Simulation summary

| Compound | Space group | Functional | States at Fermi level with spin-orbit coupling [per eV per atom] |
|---|---|---|---|
| monoclinic Pd8 Sb1 Si2 | C2/m | r2SCAN | 0.39 |